Calculated properties

Ba4IrO6 (R-3c); DFT-PBEsol; cell volume V (hexagonal axes) 1113 Å³; number of atoms in the cell 66
O3PdSr2 (Immm); SevenNet-l3i5 (machine-learned potential); conventional cell volume 187.7 Å³; number of atoms in the cell 12
Ba5Se4Te (I4/m); DFT-r2SCAN; unit cell volume 763.7 Å³; number of formula units Z 2
CuTiGe (Pnma); PET-MAD-S 1.6 (machine-learned potential); cell volume V (Z = 4) 172.8 Å³
Al2C3N6 (R-3c); r2SCAN+rVV10; volume of the unit cell (hexagonal axes) 691.7 Å³; number of formula units Z 6; volume per atom 10.48 Å³
Al3As4Ga5N3Sb (P3m1); DFT (LDA); conventional cell volume (16 atoms) 290.4 Å³
B4GaP4Sb (I-4); DFT-r2SCAN; volume of the unit cell 285.5 Å³; number of atoms in the cell 20
chromium sulfide chloride (CrSCl) (Pmmn); DFT (LDA); cell volume 111.2 Å³; number of atoms in the cell 6
Co5Fe3 (P3m1); DFT-r2SCAN (remark: doubtful); cell volume V (8 atoms) 89.72 Å³; volume per atom 11.22 Å³
PtSiSb (P21/c); DFT-r2SCAN; unit cell volume (12 atoms) 236.5 Å³
As2B4InP3 (Imm2); DFT-PBEsol; unit cell volume 291.3 Å³; number of formula units Z 2; volume per atom 14.57 Å³
Cd2CuZr6 (P-62m); DFT-PBEsol; unit cell volume (Z = 1) 186.0 Å³; volume per atom 20.67 Å³
LiO8S2V (P1); r2SCAN+U; conventional cell volume 447.8 Å³; number of formula units Z 3; volume per atom 12.44 Å³
BaS2Sn (P21/c); r2SCAN+rVV10; cell volume V 450.6 Å³; number of formula units Z 4
CuI3 (P-1); r2SCAN+rVV10; volume of the unit cell 270.6 Å³; number of atoms in the cell 8; volume per atom 33.82 Å³
FeKN (P4/nmm); r2SCAN+rVV10; volume of the conventional unit cell (6 atoms) 118.1 Å³
Cl3HO4S2 (P-1); r2SCAN+rVV10; unit cell volume 350.0 Å³; number of atoms in the cell 20; volume per atom 17.50 Å³
Ag5Sn (R32); r2SCAN-L; volume of the unit cell (hexagonal axes, Z = 3) 336.5 Å³
CsInS2 (R-3m); DFT-r2SCAN; unit-cell volume (hexagonal axes, 12 atoms) 324.9 Å³
Ge2Pb5Si3 (Cm); r2SCAN+rVV10; unit cell volume 597.0 Å³; number of atoms in the cell 20
CuLa2S4 (P21/c); DFT-r2SCAN; volume of the unit cell 621.6 Å³; number of formula units Z 4
Cr6InO24Rb2Tl3 (C2/m); r2SCAN+rVV10; volume of the conventional unit cell (Z = 2) 1161 Å³; volume per atom 16.13 Å³
AlCoNbNi (Pmmm); PET-OMat-S (machine-learned potential); unit cell volume 53.55 Å³; number of atoms in the cell 4
MgS3Ti (P4mm); vdW-DF-C09; volume of the conventional unit cell 116.0 Å³; number of atoms in the cell 5; volume per atom 23.19 Å³
As2CaCu4 (R-3m); r2SCAN+SOC; unit cell volume (hexagonal axes, Z = 3) 333.0 Å³
F6PbPd (R-3m); DFT-r2SCAN; unit cell volume (hexagonal axes, 24 atoms) 320.1 Å³; volume per atom 13.34 Å³
Ba2CoO6Re (Fm-3m); r2SCAN+U; conventional cell volume (40 atoms) 530.4 Å³
In2SSe2 (Imm2); PBEsol+D4; unit cell volume (Z = 2) 265.4 Å³
Cs2MoCl4Br2 (I4/mmm); DFT (LDA); unit cell volume 502.2 Å³; number of formula units Z 2; volume per atom 27.90 Å³
InOY2 (R-3m); SG4; unit-cell volume (hexagonal axes) 240.8 Å³; number of formula units Z 3
Cl3CsGeSr3 (Pm-3m); HSEsol; cell volume V 256.4 Å³; number of formula units Z 1
chalcopyrite CdSnP2 (I-42d); DFT-r2SCAN; unit-cell volume 408.2 Å³; number of atoms in the cell 16